Formula & Space group & Method & Result \\
\hline
GeSb$_{3}$Te$_{6}$ & P2$_{1}$/m & r²SCAN+rVV10 & Ge 4s partial density of states at the Fermi level per eV per Ge atom 0.12; Ge 4p partial density of states at the Fermi level per eV per Ge atom 0.086; Sb 5s partial density of states at the Fermi level per eV per Sb atom 0.11; Sb 5p partial density of states at the Fermi level per eV per Sb atom 0.056; Te 5s partial density of states at the Fermi level per eV per Te atom 0.006; Te 5p partial density of states at the Fermi level per eV per Te atom 0.43 \\
Sn2TeSe3 & Pmn21 & r²SCAN+rVV10 & Sn 5s partial density of states at the Fermi level per eV per Sn atom 0.008; Sn 5p partial density of states at the Fermi level per eV per Sn atom 0.003; Te 5s partial density of states at the Fermi level per eV per Te atom 0.001; Te 5p partial density of states at the Fermi level per eV per Te atom 0.091; Se 4p partial density of states at the Fermi level per eV per Se atom 0.016 \\